At the DD-RSH-CAM level, the point defect Co_Hf in hexagonal HfK₂H₆ [P6̄2m, #189] (remark: further charges may be stable) shows a transition level above valence band (0/-1) of 4.00 eV, a transition level below conduction band (0/-1) of 2.13 eV, a transition level above valence band (-1/-2) of 4.75 eV and a transition level below conduction band (-1/-2) of 1.38 eV.
According to HSE06, the point defect Si_Al in tetragonal AlCu₂BSe₄ [I4̄, #82] has a transition level above valence band (+1/-1) of 1.70 eV and a transition level below conduction band (+1/-1) of 0.93 eV.
According to r2SCAN with HSE06 band edges, the point defect Al_Ge in type-II clathrate Ge [Fd3̄m, #227] (96g (0.07, 0.07, 0.37)) has a transition level above valence band (0/-1) of 0.26 eV and a transition level below conduction band (0/-1) of 1.16 eV. Experiment gives Ge (diamond, Fd-3m) a defect level above the valence band of 0.0102 eV (for Al, acceptor, substitutional).
At the DD-RSH-CAM level, the point defect V_S in tetragonal InAsS₄ [I4̄, #82] shows a transition level above valence band (+2/+1) of 0.88 eV, a transition level below conduction band (+2/+1) of 2.69 eV, a transition level above valence band (+1/0) of 1.02 eV, a transition level below conduction band (+1/0) of 2.55 eV, a transition level above valence band (0/-1) of 2.69 eV and a transition level below conduction band (0/-1) of 0.88 eV.
According to r2SCAN+rVV10 with HSE06 band edges, the point defect Hᵢ in tetragonal Ga₂TeSe₄ [I4/m, #87] has a transition level above valence band (+1/0) of 1.34 eV, a transition level below conduction band (+1/0) of 0.86 eV, a transition level above valence band (0/-1) of 1.40 eV and a transition level below conduction band (0/-1) of 0.80 eV.
At the r2SCAN with HSE06 band edges level, O vacancy in ScGeSbO6 [P42nm] (site 4c at 0.21 0.21 0.83) (remark: further charges may be stable) shows a transition level above valence band (+2/+1) of 1.99 eV, a transition level below conduction band (+2/+1) of 1.80 eV, a transition level above valence band (+1/0) of 2.04 eV and a transition level below conduction band (+1/0) of 1.75 eV.
According to HSE06, the point defect Cr_Er in tetragonal Bi₂ErO₄Cl [P4/mmm, #123] (remark: further charges may be stable; 4f levels left out) has a transition level above valence band (+2/0) of 0.77 eV and a transition level below conduction band (+2/0) of 1.68 eV.
At the r2SCAN with HSE06 band edges level, the point defect Zrᵢ in tetragonal Zr₃SiO₈ [I4̄2m, #121] (remark: further charges may be stable) shows a transition level above valence band (+5/+4) of 0.35 eV, a transition level below conduction band (+5/+4) of 5.31 eV, a transition level above valence band (+4/+2) of 3.31 eV, a transition level below conduction band (+4/+2) of 2.35 eV, a transition level above valence band (+2/+1) of 4.66 eV and a transition level below conduction band (+2/+1) of 0.99 eV.
At the r2SCAN level, the Ba_Hf-S_O complex in m-HfO₂ (remark: Ba_Hf–S_O(+4) may not be converged) shows a transition level above valence band (+4/+2) of 0.89 eV.
According to r2SCAN+rVV10 with HSE06 band edges, the point defect B_Ge in tetragonal Ga₄GeSb₂Te [I4̄2m, #121] has a transition level above valence band (0/-1) of 0.01 eV and a transition level below conduction band (0/-1) of 0.90 eV.
According to HSE06, K on Ba's site in Ba3ZnPtO6 [R-3c] (remark: further charges may be stable) has a transition level above valence band (0/-1) of 0.41 eV and a transition level below conduction band (0/-1) of 3.90 eV.
At the DD-RSH-CAM level, the point defect Sr_Ba in baryte (BaSO₄) shows a transition level above valence band (0/-2) of 8.36 eV and a transition level below conduction band (0/-2) of 2.30 eV.
According to r2SCAN with HSE06 band edges, the point defect F_Te in monoclinic HfCu₂Te₂S [C2/m, #12] (Wyckoff site 4i, x = 0.07, y = 0, z = 0.79) has a transition level above valence band (+1/0) of 0.38 eV and a transition level below conduction band (+1/0) of 0.03 eV.
According to r2SCAN with HSE06 band edges, the point defect V_La in Ruddlesden-Popper Al₂La₂SrO₇ (remark: further charges may be stable) has a transition level above valence band (-2/-3) of 1.46 eV and a transition level below conduction band (-2/-3) of 2.92 eV.
At the DD-RSH-CAM level, the point defect Hᵢ in tetragonal NaRbS [P4/nmm, #129] shows a transition level above valence band (+1/-1) of 3.30 eV and a transition level below conduction band (+1/-1) of 1.47 eV.
According to r2SCAN with HSE06 band edges, the point defect V_Si in petedunnite (ZnCaSi₂O₆) has a transition level above valence band (+2/+1) of 0.78 eV, a transition level below conduction band (+2/+1) of 5.39 eV, a transition level above valence band (+1/0) of 1.35 eV, a transition level below conduction band (+1/0) of 4.83 eV, a transition level above valence band (0/-1) of 2.40 eV and a transition level below conduction band (0/-1) of 3.77 eV.
According to HSE06, Sr on Ag's site in AgNO3 [R3c] has a transition level above valence band (+1/0) of 2.98 eV, a transition level below conduction band (+1/0) of 0.60 eV, a transition level above valence band (0/-1) of 3.40 eV and a transition level below conduction band (0/-1) of 0.18 eV.
According to HSE06, the point defect V_Rh in orthorhombic TaRhSr₄O₈ [Cmmm, #65] has a transition level above valence band (-2/-3) of 0.96 eV and a transition level below conduction band (-2/-3) of 2.54 eV.
According to r2SCAN with HSE06 band edges, the point defect In_Sn in tetragonal Sn₂O₅S [P4̄2₁c, #114] (Wyck. 8e, frac. coords [0.02, 0.29, 0.76]) has a transition level above valence band (+3/+1) of 0.95 eV, a transition level below conduction band (+3/+1) of 3.64 eV, a transition level above valence band (+1/-1) of 1.86 eV and a transition level below conduction band (+1/-1) of 2.74 eV.
According to HSE06, the point defect Brᵢ in orthorhombic ThSrBr₆ [Pmma, #51] has a transition level above valence band (+1/0) of 1.79 eV, a transition level below conduction band (+1/0) of 2.02 eV, a transition level above valence band (0/-1) of 2.23 eV and a transition level below conduction band (0/-1) of 1.58 eV.
At the r2SCAN level, the point defect Alᵢ in amorphous Ta₂₈.₅₇O₇₁.₄₃ (average over sites) (remark: the same calculation in HSE06 failed its lab check; a learned potential made the glass) shows a transition level above valence band (+3/+2) of 3.44 eV, a transition level above valence band (+2/+1) of 3.30 eV and a transition level above valence band (+3/+1) of 3.37 eV.
At the r2SCAN with HSE06 band edges level, the point defect V_Zr in rhombohedral Zr₇Ba₂O₁₆ [R3̄, #148] (at (0.0, 0.37, 0.88), Wyckoff 18f) shows a transition level above valence band (+4/+3) of 0.01 eV, a transition level below conduction band (+4/+3) of 5.42 eV, a transition level above valence band (+3/+2) of 1.12 eV, a transition level below conduction band (+3/+2) of 4.31 eV, a transition level above valence band (+2/0) of 1.23 eV and a transition level below conduction band (+2/0) of 4.20 eV.
At the HSE06 level, the point defect Se_Cd in orthorhombic ordered Hg₀.₂₅Cd₀.₇₅Se [Pmn2₁, #31] (Wyck. 2a, frac. coords. 0 0.83 0.5) shows a transition level above valence band (+2/+1) of 0.22 eV, a transition level below conduction band (+2/+1) of 0.92 eV, a transition level above valence band (+1/0) of 0.41 eV and a transition level below conduction band (+1/0) of 0.73 eV.
According to HSE06, the point defect Cl_O in trigonal SrAs₂O₆ [P3̄1m, #162] (remark: further charges may be stable) has a transition level above valence band (+1/-1) of 4.44 eV and a transition level below conduction band (+1/-1) of 1.15 eV.